* YMgCu4 (space group F-43m): r²SCAN rms displacement along one axis at 0 K (Y) 0.040 Å, rms displacement along one axis at 0 K (Mg) 0.058 Å, rms displacement along one axis at 0 K (Cu) 0.045 Å
* orthorhombic Ca2RuO4 (space group Pbca, #61): r²SCAN rms displacement along one axis at 0 K (Ca) 0.048 Å, rms displacement along one axis at 0 K (Ru) 0.031 Å, rms displacement along one axis at 0 K (O) 0.057 Å
* triclinic CaMgP2O7 (space group P-1, #2): r²SCAN rms displacement along one axis at 0 K (Ca) 0.053 Å, rms displacement along one axis at 0 K (Mg) 0.052 Å, rms displacement along one axis at 0 K (P) 0.040 Å, rms displacement along one axis at 0 K (O) 0.058 Å
* orthorhombic Te2SeO7 (space group Pmn2_1, #31): r2SCAN+rVV10 rms displacement along one axis at 0 K (Te) 0.037 Å, rms displacement along one axis at 0 K (Se) 0.040 Å, rms displacement along one axis at 0 K (O) 0.065 Å
* rhombohedral Ba4RhO6 (space group R-3c, #167): r²SCAN rms displacement along one axis at 0 K (Ba) 0.037 Å, rms displacement along one axis at 0 K (Rh) 0.032 Å, rms displacement along one axis at 0 K (O) 0.061 Å
* rhombohedral RhSiTe3 (space group R-3, #148): r2SCAN+rVV10 rms displacement along one axis at 0 K (Rh) 0.036 Å, rms displacement along one axis at 0 K (Si) 0.051 Å, rms displacement along one axis at 0 K (Te) 0.038 Å
* CaYRh2Zn (space group Imm2): r²SCAN rms displacement along one axis at 0 K (Ca) 0.051 Å, rms displacement along one axis at 0 K (Y) 0.042 Å, rms displacement along one axis at 0 K (Rh) 0.041 Å, rms displacement along one axis at 0 K (Zn) 0.046 Å
* BaBiGaO4 (space group P21/m): r²SCAN rms displacement along one axis at 0 K (Ba) 0.041 Å, rms displacement along one axis at 0 K (Bi) 0.036 Å, rms displacement along one axis at 0 K (Ga) 0.041 Å, rms displacement along one axis at 0 K (O) 0.067 Å
* stannite-type Cu2ZnGeTe4: r2SCAN+rVV10 rms displacement along one axis at 0 K (Cu) 0.051 Å, rms displacement along one axis at 0 K (Zn) 0.050 Å, rms displacement along one axis at 0 K (Ge) 0.043 Å, rms displacement along one axis at 0 K (Te) 0.039 Å
* orthorhombic CaScGaS4 (space group Imma, #74): r²SCAN rms displacement along one axis at 0 K (Ca) 0.050 Å, rms displacement along one axis at 0 K (Sc) 0.048 Å, rms displacement along one axis at 0 K (Ga) 0.042 Å, rms displacement along one axis at 0 K (S) 0.052 Å
* orthorhombic NaOH·H2O (space group Pbca, #61): r2SCAN+rVV10 rms displacement along one axis at 0 K (Na) 0.069 Å, rms displacement along one axis at 0 K (O) 0.075 Å, rms displacement along one axis at 0 K (H) 0.133 Å
* B2 RuSi: r²SCAN rms displacement along one axis at 0 K (Ru) 0.031 Å, rms displacement along one axis at 0 K (Si) 0.046 Å
* monoclinic La2Se3 (space group P2_1/m, #11): r2SCAN+rVV10 rms displacement along one axis at 0 K (La) 0.037 Å, rms displacement along one axis at 0 K (Se) 0.044 Å
* rhombohedral Ca4MgSe5 (space group R-3m, #166): r2SCAN+rVV10 rms displacement along one axis at 0 K (Ca) 0.051 Å, rms displacement along one axis at 0 K (Mg) 0.065 Å, rms displacement along one axis at 0 K (Se) 0.043 Å
* Y2ScSbO7 (space group Imma): r²SCAN rms displacement along one axis at 0 K (Y) 0.039 Å, rms displacement along one axis at 0 K (Sc) 0.039 Å, rms displacement along one axis at 0 K (Sb) 0.027 Å, rms displacement along one axis at 0 K (O) 0.055 Å
* orthorhombic BaTm2NiO5 (space group Immm, #71): r2SCAN+U rms displacement along one axis at 0 K (Ba) 0.037 Å, rms displacement along one axis at 0 K (Tm) 0.029 Å, rms displacement along one axis at 0 K (Ni) 0.040 Å, rms displacement along one axis at 0 K (O) 0.058 Å
* wurtzite BAs (space group P6_3mc, #186): r²SCAN rms displacement along one axis at 0 K (B) 0.053 Å, rms displacement along one axis at 0 K (As) 0.033 Å
* Mg3MoO6 (space group R3): r²SCAN rms displacement along one axis at 0 K (Mg) 0.051 Å, rms displacement along one axis at 0 K (Mo) 0.031 Å, rms displacement along one axis at 0 K (O) 0.054 Å
* orthorhombic V3GeC (space group Cmcm, #63): r²SCAN rms displacement along one axis at 0 K (V) 0.039 Å, rms displacement along one axis at 0 K (Ge) 0.036 Å, rms displacement along one axis at 0 K (C) 0.051 Å
* trigonal KInBr3 (space group P-3, #147): r2SCAN+rVV10 rms displacement along one axis at 0 K (K) 0.074 Å, rms displacement along one axis at 0 K (In) 0.047 Å, rms displacement along one axis at 0 K (Br) 0.057 Å
* monoclinic CuInW2O8 (space group C2/c, #15): r²SCAN rms displacement along one axis at 0 K (Cu) 0.049 Å, rms displacement along one axis at 0 K (In) 0.033 Å, rms displacement along one axis at 0 K (W) 0.028 Å, rms displacement along one axis at 0 K (O) 0.055 Å
* Cr(SeO3)F (space group P-1): r2SCAN+U rms displacement along one axis at 0 K (Cr) 0.037 Å, rms displacement along one axis at 0 K (Se) 0.037 Å, rms displacement along one axis at 0 K (O) 0.059 Å, rms displacement along one axis at 0 K (F) 0.062 Å
* orthorhombic Ba2FeInO5 (space group Imma, #74): r2SCAN+U rms displacement along one axis at 0 K (Ba) 0.037 Å, rms displacement along one axis at 0 K (Fe) 0.038 Å, rms displacement along one axis at 0 K (In) 0.033 Å, rms displacement along one axis at 0 K (O) 0.064 Å
* MgNiO2 (space group R-3m): r2SCAN+U rms displacement along one axis at 0 K (Mg) 0.047 Å, rms displacement along one axis at 0 K (Ni) 0.037 Å, rms displacement along one axis at 0 K (O) 0.051 Å
* Ba2GeP2 (space group P21/c): r2SCAN+rVV10 rms displacement along one axis at 0 K (Ba) 0.040 Å, rms displacement along one axis at 0 K (Ge) 0.044 Å, rms displacement along one axis at 0 K (P) 0.055 Å
* orthorhombic perovskite KCdF3: r²SCAN rms displacement along one axis at 0 K (K) 0.065 Å, rms displacement along one axis at 0 K (Cd) 0.039 Å, rms displacement along one axis at 0 K (F) 0.075 Å
* cubic LiSr2(CN2)Br3 (space group Fd-3m, #227): r²SCAN rms displacement along one axis at 0 K (Li) 0.116 Å, rms displacement along one axis at 0 K (Sr) 0.047 Å, rms displacement along one axis at 0 K (C) 0.059 Å, rms displacement along one axis at 0 K (N) 0.065 Å, rms displacement along one axis at 0 K (Br) 0.054 Å
* triclinic ZnNiP2O7 (space group P-1, #2): r2SCAN+U rms displacement along one axis at 0 K (Zn) 0.044 Å, rms displacement along one axis at 0 K (Ni) 0.041 Å, rms displacement along one axis at 0 K (P) 0.039 Å, rms displacement along one axis at 0 K (O) 0.055 Å
* rhombohedral CoAuO2 (space group R-3m, #166): r2SCAN+U rms displacement along one axis at 0 K (Co) 0.032 Å, rms displacement along one axis at 0 K (Au) 0.029 Å, rms displacement along one axis at 0 K (O) 0.047 Å
* monoclinic Ca2B2O5 (space group P2_1/c, #14): r²SCAN rms displacement along one axis at 0 K (Ca) 0.047 Å, rms displacement along one axis at 0 K (B) 0.054 Å, rms displacement along one axis at 0 K (O) 0.060 Å
* tetragonal Zn2VO(PO4)2 (space group I4cm, #108): r2SCAN+U rms displacement along one axis at 0 K (Zn) 0.045 Å, rms displacement along one axis at 0 K (V) 0.043 Å, rms displacement along one axis at 0 K (P) 0.042 Å, rms displacement along one axis at 0 K (O) 0.065 Å
* cubic ErAu2In (space group Fm-3m, #225): r²SCAN rms displacement along one axis at 0 K (Er) 0.036 Å, rms displacement along one axis at 0 K (Au) 0.041 Å, rms displacement along one axis at 0 K (In) 0.041 Å